TlF$_{3}$ (space group R$\bar{3}$c, no. 167) was studied in PW91, where its conventional cell volume (hexagonal axes, 24 atoms) equals 410.6 Å³. HoHg2 (space group P6/mmm) was studied in DFT-PBE, where its conventional cell volume (3 atoms) equals 72.21 Å³.